Computed values

## α-NaFeO2-type KBiS<sub>2</sub>(10-14)/cubic BaSnO<sub>3</sub>(110) junction
r²SCAN+rVV10 results
interface separation energy: 0.633 J/m2
d<sub>min</sub> (film–substrate): 2.25 Å
interface dipole potential: -0.265 eV

## cubic HfC(100)/orthorhombic antiperovskite Ba<sub>3</sub>GeO(010) junction
r²SCAN+rVV10 results
remark: this method failed a lab check: work of separation
interface separation energy: 1.07 J/m2

## tetragonal InGaP<sub>2</sub>(112) [zincblende (110)]/B3 BeTe(110) junction
r²SCAN+rVV10 results
interface separation energy: 1.52 J/m2
d<sub>min</sub> (film–substrate): 2.13 Å
interface dipole potential: 0.0233 eV

## tetragonal CuGaSe<sub>2</sub>(101)/trigonal BaZnO<sub>2</sub>(10-12) junction, coincidence cell 2
r²SCAN+rVV10 results
interface separation energy: 1.55 J/m2
d<sub>min</sub> (film–substrate): 1.81 Å
interface dipole potential: 1.19 eV

## C-terminated Ti<sub>3</sub>AlC(001) with an Al(111) overlayer
r²SCAN+rVV10 results
remark: this method failed its lab check
work of interfacial separation per unit area: 2.83 J/m2
work of adhesion (capped at twice the metal surface energy): 2.06 J/m2
Young's contact angle: 0 degrees

## Fm-3m Ir(111) on P-3m1 SrMg2N2(0001)
r²SCAN+rVV10 results
remark: this method failed a lab check: work of separation
interface separation energy: 1.81 J/m2

## P-3m1 Ge2Sb2Te5(0001) on R-3c Ga2O3(0001)
r²SCAN+rVV10 results
interface separation energy: 0.42 J/m2
d<sub>min</sub> (film–substrate): 2.90 Å
interface dipole potential: -0.98 eV

## F-43m CdTe(100) on Imm2 SrSi6N8(100)
r²SCAN+rVV10 results
interface separation energy: 1.13 J/m2
d<sub>min</sub> (film–substrate): 2.13 Å
interface dipole potential: 0.436 eV

## tetragonal SnO<sub>2</sub>(101)/hexagonal MoSe<sub>2</sub>(0001) junction
r²SCAN+rVV10 results
interface separation energy: 0.492 J/m2
d<sub>min</sub> (film–substrate): 2.88 Å
interface dipole potential: 0.773 eV

## B2 PrHg(110)/cubic Laves phase MgCu<sub>2</sub>(110) junction
r²SCAN+rVV10 results
interface separation energy: 2.25 J/m2
d<sub>min</sub> (film–substrate): 2.52 Å
Φ(PrHg) − Φ(MgCu<sub>2</sub>): -0.834 eV

## cubic SnF<sub>3</sub>(111)/cuprite Cu<sub>2</sub>O(111) junction
r²SCAN+rVV10 results
interface separation energy: 0.655 J/m2
d<sub>min</sub> (film–substrate): 1.94 Å
interface dipole potential: -0.309 eV

## monoclinic HfTe<sub>3</sub>(001)/body-centered cubic Nb(110) junction
r²SCAN+rVV10 results
interface separation energy: 1.89 J/m2
d<sub>min</sub> (film–substrate): 2.80 Å
Φ(HfTe<sub>3</sub>) − Φ(Nb): 0.208 eV

## Fm-3m Al(111) on I4/mmm HfH2(101)
r²SCAN+rVV10 results
interface separation energy: 1.96 J/m2
d<sub>min</sub> (film–substrate): 2.00 Å
Φ(Al) − Φ(HfH<sub>2</sub>): 0.297 eV

## cubic TiRu(111)/face-centered cubic Ag(111) junction
r²SCAN+rVV10 results
interface separation energy: 2.85 J/m2
d<sub>min</sub> (film–substrate): 2.57 Å
Φ(TiRu) − Φ(Ag): -0.223 eV

## tetragonal SnO<sub>2</sub>(100)/trigonal CaZn<sub>2</sub>P<sub>2</sub>(10-11) junction
r²SCAN+rVV10 results
interface separation energy: 0.77 J/m2
d<sub>min</sub> (film–substrate): 2.10 Å
interface dipole potential: 1.74 eV

## monoclinic Pt<sub>5</sub>Se<sub>4</sub>(001)/cubic CaF<sub>2</sub>(110) junction
r²SCAN+rVV10 results
remark: this method failed a lab check: work of separation
interface separation energy: 0.43 J/m2

## Pm-3m PrHg(111) on P21/m MoTe2(001)
r²SCAN+rVV10 results
interface separation energy: 1.26 J/m2
d<sub>min</sub> (film–substrate): 2.99 Å
Φ(PrHg) − Φ(MoTe<sub>2</sub>): -2.06 eV

## orthorhombic SrCO<sub>3</sub>(001)/SiC(111)B [F-43m] junction
r²SCAN+rVV10 results
interface separation energy: 1.48 J/m2
d<sub>min</sub> (film–substrate): 1.76 Å
interface dipole potential: -3.23 eV

## hexagonal CuI(10-10)/tetragonal Ga<sub>2</sub>Te<sub>5</sub>(100) junction
r²SCAN+rVV10 results
interface separation energy: 0.18 J/m2
d<sub>min</sub> (film–substrate): 2.53 Å
interface dipole potential: 0.34 eV

## cubic AlAs(100)/cubic ZnTe(110) junction
r²SCAN+rVV10 results
interface separation energy: 0.627 J/m2
d<sub>min</sub> (film–substrate): 2.42 Å
interface dipole potential: -0.129 eV

## P63/mmc Zr(0001) on P42/mnm GeO2(110)
r²SCAN+rVV10 results
remark: this method failed a lab check: work of separation
interface separation energy: 3.22 J/m2

## α-Ti<sub>3</sub>AlC<sub>2</sub>(0001)/B2 SmRh(111) junction
r²SCAN+rVV10 results
interface separation energy: 3.52 J/m2
d<sub>min</sub> (film–substrate): 2.39 Å
Φ(Ti<sub>3</sub>AlC<sub>2</sub>) − Φ(SmRh): 0.61 eV

## cubic CoGa(110)/hexagonal Mg(0001) junction
r²SCAN+rVV10 results
interface separation energy: 2.08 J/m2
d<sub>min</sub> (film–substrate): 2.56 Å
Φ(CoGa) − Φ(Mg): 1.13 eV

## Pbam PbZrO3(100) on F-43m CdTe(110)
r²SCAN+rVV10 results
interface separation energy: 0.32 J/m2
d<sub>min</sub> (film–substrate): 2.24 Å
interface dipole potential: -0.31 eV